* Nb<sub>4</sub>GeC<sub>3</sub> (space group #194): r2SCAN meta-GGA ω<sub>p</sub> 4.21 eV, root mean square (RMS) electron velocity on the Fermi surface 4.56 ×10⁵ m/s, resistivity–mean free path product (ρλ) 13.6 ×10⁻¹⁶ Ω m², ω<sub>p</sub>,min 3.90 eV, largest principal plasma frequency 4.36 eV, product of resistivity and electron mean free path along the most favourable axis 12.3 ×10⁻¹⁶ Ω m²